BiMnO(PO₄) [P2₁/c] / r²SCAN+U / unit cell volume (Z = 4) 431.4 Å³